DFT results

Compound, Space group, Method, Remark, Result
orthorhombic ordered Ga₀.₆In₀.₄As₀.₈Sb₀.₂, #44, M06-SX, -, computed smallest direct gap 0.508 eV
"a-SiCNO (atomic ratio Si:C:N:O = 26:53:14:7, 2.955 g/cc)", -, r²SCAN+rVV10, a learned potential made the glass; this method failed its lab check; its conductivities tend to be low, "thermal conductivity (Allen-Feldman, 100 K) 0.443 W/m-K; thermal conductivity (Allen-Feldman, 150 K) 0.741 W/m-K; thermal conductivity (Allen-Feldman, 200 K) 0.983 W/m-K; thermal conductivity (Allen-Feldman, 250 K) 1.17 W/m-K; thermal conductivity (Allen-Feldman, 400 K) 1.49 W/m-K; thermal conductivity (Allen-Feldman, 500 K) 1.61 W/m-K"
orthorhombic Au1 Cd1 Cs1 Te2, #67, r²SCAN+rVV10, -, electron effective mass along the a axis 0.42 m_0; effective electron mass in the b direction 0.44 m_0; electron effective mass me* along the c direction 0.80 m_0
monoclinic La1 Pd2 Sn2, #12, DFT-r2SCAN, -, wavelength of the dip in R(λ) 490 nm; reflectance at the dip minimum 35 %
tetragonal Pt15 Sn4 Zn1, #123, DFT-r2SCAN, -, Fermi-level density of states 0.43 per eV per atom
orthorhombic Pb2 Zr1, #63, MACE-MPA-0 (machine-learned potential), without LO-TO splitting, highest-frequency Γ mode without LO–TO splitting 135 cm-1
TeO₂(110) (P4₁2₁2)/CuInS₂(101) (I4̄2d), -, r²SCAN+rVV10 with HSE06 band edges, -, ΔEv (TeO₂ relative to CuInS₂) -1.20 eV; ΔEc (TeO₂ relative to CuInS₂) 1.74 eV
monoclinic F3 H1 Na2 O5 S1 Te1, #14, DFT-HSE06, -, computed bandgap energy 5.57 eV